Calculated properties

Task: estimate the r²SCAN result for BaAuAl2 (space group Cmcm).
Answer: Fermi-surface rms of the electron group velocity 0.62 ×10⁶ m/s, Allen–Dynes logarithmically averaged phonon energy 14 meV, α²F(ω)/ω-weighted RMS phonon energy 19 meV, λ⟨(ħω)²⟩ 150 meV², median phonon energy weighted by α²F(ω)/ω 17 meV and highest phonon energy ħω_max 41 meV

Q: What does GGA-PBEsol give for Ca2Ni12As7 (space group P-6)?
A: The Fermi-surface rms of the electron group velocity is 0.21 ×10⁶ m/s, the Allen–Dynes logarithmically averaged phonon energy is 14 meV, the α²F(ω)/ω-weighted RMS phonon energy is 18 meV, the λ⟨(ħω)²⟩ is 140 meV², the median phonon energy weighted by α²F(ω)/ω is 14 meV and the highest phonon energy ħω_max is 38 meV.